Simulation summary

[DFT-r2SCAN] ScZr2Cu (I4/mmm, no. 139): magnetisation μ0M = 0.034 T, spin polarisation P(EF) = 3 %
[r²SCAN shifted to the HSE06 gap] Rb2CuPdF6 (I4/mmm, no. 139): static refractive index n(0) = 1.78, high-frequency dielectric constant = 3.16, RI at 589 nm = 1.86, zero-frequency electronic birefringence Δn(0) = 0.072, optical anisotropy Δn (589 nm) = 0.095, Abbe value = 11
[DD-RSH-CAM] Cu2GaBS4 (I-4, no. 82), point defect V_S (remark: further charges may be stable): E(2+/0) - E_VBM = 0.73 eV, E_CBM - E(2+/0) = 2.81 eV, E(0/−) - E_VBM = 2.39 eV, E_CBM - E(0/−) = 1.15 eV, E(−/2−) - E_VBM = 2.64 eV, E_CBM - E(−/2−) = 0.90 eV
[DFT-r2SCAN] germanium dioxide (Ima2, no. 46): first-neighbor distance r(Ge–O) = 1.73 Å
[r²SCAN+rVV10] barium orthothiophosphate (P-3m1, no. 164): convex hull distance ΔE_hull = 0.0 meV per atom, cohesive energy of the solid = 4.46 eV per atom, ρ_calc = 3.68 g/cm^3
[r²SCAN+rVV10] Sr2SbI (R-3m): ΔE(VB1–VB2) = 0.00 eV
[DFT-r2SCAN] La2Ir2Sn (C2/c, no. 15): interband contribution to ε2 at 3 eV = 17, interband contribution to ε2 at 5 eV = 8.9
[DFT-r2SCAN] BaNd2CoS5 (I4/mcm, no. 140), at a temperature of 300 K: cubic force at classical thermal amplitudes (% of harmonic) = 18, % of heat-carrying phonon scattering from 4ph processes = 8, percentage of κ_lat carried by phonon coherences = 15
[r²SCAN+rVV10] Mn2GeBr6 (C2/m): lattice constant a = 16.83 Å, cell length b = 3.882 Å, c = 7.761 Å, ρ_calc = 4.436 g/cm^3, nearest-neighbor distance averaged over all atoms = 2.697 Å, lattice parameter β (conventional cell) = 102.2 °
[DFT-r2SCAN] ThPb (I4_1/amd, no. 141): average Bader volume per Th atom = 28.0 Å³, average Bader volume per Pb atom = 33.6 Å³
[DFT-r2SCAN] La2Au3Ga4Al (P-4m2, no. 115): avg. Bader charge (La) = 1.60 e, avg. Bader charge (Au) = -1.31 e, avg. Bader charge (Ga) = -0.06 e, avg. Bader charge (Al) = 0.97 e
[r²SCAN+rVV10] fcc Al (111) deposited on fcc Ni (111): work of separation = 4.01 J m-2, minimum distance across the interface d_min = 2.24 Å, contact potential Vc = -0.85 eV